| compound | symmetry | functional | result | experiment |
|---|---|---|---|---|
| face-centered cubic metallic silver (Ag) | - | r2SCAN | vibrational entropy at 50 K 6.6 J/(mol K); vibrational entropy at 100 K 18.2 J/(mol K); vibrational entropy at 200 K 33.7 J/(mol K); vibrational entropy at 298 K 43.3 J/(mol K); vibrational entropy at 600 K 60.5 J/(mol K); vibrational entropy at 1000 K 73.2 J/(mol K) | standard entropy 10.2 cal/(mol K) (298 K, heat capacity integration) |
| La2ZnS4 | Pnma | r2SCAN+rVV10 | vibrational entropy at 50 K 32.2 J/(mol K); vibrational entropy at 100 K 86.1 J/(mol K); vibrational entropy at 200 K 176.4 J/(mol K); vibrational entropy at 298 K 238.7 J/(mol K); vibrational entropy at 600 K 356.3 J/(mol K); vibrational entropy at 1000 K 444.5 J/(mol K) | - |
| ZnZr6Mg | No. 123 | r2SCAN | hull distance 53 meV atom⁻¹; E_coh 4.70 eV per atom; N(EF) 0.81 per eV per atom; γ_bare 15.28 mJ/(mol K²); D_calc 6.16 g/cm³ | - |
| Y4Te3Se | No. 166 | r2SCAN+rVV10 | hull distance 45 meV atom⁻¹; E_coh 5.12 eV per atom; N(EF) 0.42 per eV per atom; γ_bare 7.92 mJ/(mol K²); D_calc 6.14 g/cm³; ΔEf with SOC -1.661 eV per atom | - |